Calculated properties

We ran r2SCAN on titanium manganese iron phosphide (TiMn₃Fe₃P₄) (space group No. 187) and found that its crystal density is 6.26 g/cm³, its E_hull (compound itself excluded from the hull) is 76 meV per atom, its cohesion energy is 4.41 eV/atom and its total density of states (TDOS) at EF is 0.60 per eV per atom. We ran r2SCAN+rVV10 on HfMoSe4 (space group Pm) and found that its crystal density is 7.30 g/cm³, its E_hull (compound itself excluded from the hull) is 211 meV per atom, its cohesion energy is 4.85 eV/atom and its total density of states (TDOS) at EF is 0.51 per eV per atom. When LiPt2Zn (space group P4/mmm) is calculated with r2SCAN, the crystal density is 14.37 g/cm³, the E_hull (compound itself excluded from the hull) is 13 meV per atom, the cohesion energy is 4.24 eV/atom and the total density of states (TDOS) at EF is 0.26 per eV per atom. When neodymium gold antimonide (NdAuSb) (space group No. 194) is calculated with r2SCAN, the crystal density is 9.88 g/cm³, the E_hull (compound itself excluded from the hull) is 1 meV per atom and the total density of states (TDOS) at EF is 0.05 per eV per atom.